| compound | symmetry | functional | bulk modulus K [GPa] | measured |
|---|---|---|---|---|
| MgGa2GeN4 | I-42m | PBEsol | 173 | - |
| SrPb3 | Pm-3m | r²SCAN | 40 | - |
| LaPd2In | P63/mmc | r²SCAN | 88 | - |
| Pd2PtCu6 | C2/m | r²SCAN | 179 | - |
| BaSc4Zn5 | P4/mmm | r²SCAN | 64 | - |
| AuNbS3 | Cmcm | r²SCAN | 97 | - |
| CaV4O8 | C2/m | r²SCAN+U | 88 | - |
| LiPb2B5O10 | P21/m | r²SCAN | 59 | - |
| Zr4Mg | C2/m | PET-OMat-S (machine-learned potential) | 67 | - |
| La2Pt3InGe4 | P-4m2 | r²SCAN | 117 | - |
| Ba3YSb2O9 | P-3m1 | r²SCAN | 138 | - |
| FeNi5Zn2 | I4/mmm | r²SCAN | 185 | - |
| ordered In0.2Al0.8Sb | Imm2 | r²SCAN+rVV10 | 55 | - |
| K2NiO2 | Pa-3 | r²SCAN+U | 19 | - |
| AgGeSeS2 | C2/m | r²SCAN+rVV10 | 26 | - |
| La2CuAl6Si4 | R-3m | r²SCAN | 84 | - |
| Ca2MgRu2 | Immm | PET-OMat-S (machine-learned potential) | 65 | - |
| Mg2NiO3 | P-3m1 | r²SCAN | 182 | - |
| ordered ZnS0.2Te0.8 | R3m | Stillinger-Weber (force field) | 69 | - |
| BaFeSi4O10 | P4/ncc | PBEsol, Reuss's bound, as under hydrostatic pressure | 82 | bulk modulus 62 GPa (gillespite I (tetragonal), single crystal, isothermal, static compression) |
| PdPt2Zn | Cmmm | r²SCAN | 216 | - |
| Fe5Co4Al | P4/mmm | r²SCAN | 178 | - |
| ordered MoTe0.5S1.5 | P3m1 | r²SCAN+rVV10 | 54 | - |
| Nb6MnIn | Pm-3 | r²SCAN | 158 | - |